Computed values

| formula | symmetry | theory | volume of the conventional unit cell (Z = 8) [Å³] |
|---|---|---|---|
| In4SnSe4 | Pa-3 | r²SCAN | 2154 |